First-principles data

## PbBiO(PO4) in P-1
r2SCAN shifted to the HSE06 gap results
refractive index at 33° from [001] at a wavelength of 589 nm: 2.02
n (λ = 589 nm, E at 29° to b): 2.06
refractive index n at 38° from [100] (λ = 589 nm): 2.08

## Cs2NaBrF6 in I4/mmm
r2SCAN shifted to the HSE06 gap results
n_⊥c (λ = 589 nm): 1.66
index of refraction along c at a wavelength of 589 nm: 1.45

## Sr6Nb2O11 in P1
r2SCAN shifted to the HSE06 gap results
refractive index n at 22° from [100] (λ = 589 nm): 1.96
n (λ = 589 nm, E at 53° to b): 1.97
refractive index approximately perpendicular to (001) at a wavelength of 589 nm: 1.98

## Rb2AuF5 in P4/mmm
r2SCAN shifted to the HSE06 gap results
n_⊥c (λ = 589 nm): 1.57
index of refraction along c at a wavelength of 589 nm: 1.45

## C9H12ClCuN5O6 in P-1
r2SCAN+rVV10 shifted to the HSE06 gap results
n (λ = 589 nm, E at 17° to b): 1.55
refractive index n at 15° from [100] (λ = 589 nm): 1.77
refractive index at 13° from [001] at a wavelength of 589 nm: 2.04

## FeAmTeO6 in P-31c
r2SCAN+U shifted to the HSE06 gap results
n_⊥c (λ = 589 nm): 2.07
index of refraction along c at a wavelength of 589 nm: 2.06

## Cs2PtBr4 in P4/mmm
r2SCAN shifted to the HSE06 gap + SOC results
n_⊥c (λ = 589 nm): 1.87
index of refraction along c at a wavelength of 589 nm: 1.68

## W3MoSe4S4 in P-6m2
r2SCAN+rVV10 shifted to the HSE06 gap results
n_⊥c (λ = 589 nm): 4.82
index of refraction along c at a wavelength of 589 nm: 3.20

## Rb3Sc(PO4)2 in P-3m1
r2SCAN shifted to the HSE06 gap results
n_⊥c (λ = 589 nm): 1.66
index of refraction along c at a wavelength of 589 nm: 1.64

## Sr3SiCl2 in Immm
r2SCAN+rVV10 shifted to the HSE06 gap results
refractive index at 589 nm for light polarized along a: 2.03
refractive index along the b axis at 589 nm: 2.94
index of refraction along c at a wavelength of 589 nm: 3.10

## CuInS2 in R3m
r2SCAN shifted to the HSE06 gap results
n_⊥c (λ = 589 nm): 3.12
index of refraction along c at a wavelength of 589 nm: 3.09
experimental value: CuInS2 (I-42d): refractive index 2.602 (at 2000 nm, in the basal plane), refractive index 2.6087 (at 1600 nm, along c, 298 K)

## BSe2 in P2_1/c
r2SCAN+rVV10 shifted to the HSE06 gap results
refractive index approximately perpendicular to (001) at a wavelength of 589 nm: 1.91
refractive index n at 7° from [100] (λ = 589 nm): 2.60
refractive index along the b axis at 589 nm: 2.85

## ordered K2.5Li0.5As in P6_3/mmc
r2SCAN+rVV10 shifted to the HSE06 gap results
n_⊥c (λ = 589 nm): 2.72
index of refraction along c at a wavelength of 589 nm: 3.10

## AgCu2TeO6 in C2/c
r2SCAN shifted to the HSE06 gap results
refractive index along the b axis at 589 nm: 2.02
refractive index approximately perpendicular to (001) at a wavelength of 589 nm: 2.77
refractive index n at 3° from [100] (λ = 589 nm): 5.30

## C16H14 in P21
r2SCAN+rVV10 shifted to the HSE06 gap results
refractive index at 39° from [001] at a wavelength of 589 nm: 1.83
refractive index along the b axis at 589 nm: 1.92
refractive index n at 19° from [100] (λ = 589 nm): 2.03

## PdSi64 in R-3m
r2SCAN shifted to the HSE06 gap results
n_⊥c (λ = 589 nm): 3.94
index of refraction along c at a wavelength of 589 nm: 3.86